{"compound": "C2H3MnN9O", "space_group": "P21/c", "method": "r2SCAN+rVV10", "total magnetic moment per formula unit [μB]": 0.00}